Pb2Cu(BO3)2 (P21/c) by r²SCAN and HSE06 → total (electronic + ionic) dielectric constant 18.0